NbAl2 in P6/mmm by PBEsol -> unit cell volume (Z = 1) 48.05 Å³